Compound, Symmetry, Functional, Change in cohesive energy on going from DFT to auxiliary-field QMC [eV/atom]
SrMg5P4, P-3m1, AFQMC on cohesion (against r2SCAN+rVV10), -0.22